{"formula": "ReTl₂Br₆", "sg": "Fm3̄m", "xc": "r²SCAN+rVV10", "field gradient Vzz (Tl) [×10²¹ V/m²]": 0.005, "field gradient's asymmetry (Tl)": 0.00, "field gradient Vzz (Br) [×10²¹ V/m²]": 28.1, "field gradient's asymmetry (Br)": 0.00, "quadrupole coupling size (Br) [MHz]": 210, "highest NQR line (Br) [MHz]": 105}
{"formula": "La₃SiBr₃", "sg": "I4₁32", "xc": "r²SCAN+rVV10", "field gradient Vzz (La) [×10²¹ V/m²]": 8.74, "field gradient's asymmetry (La)": 0.38, "quadrupole coupling size (La) [MHz]": 43.5, "highest NQR line (La) [MHz]": 9.19, "field gradient Vzz (Si) [×10²¹ V/m²]": -0.01, "field gradient Vzz (Br) [×10²¹ V/m²]": 4.21}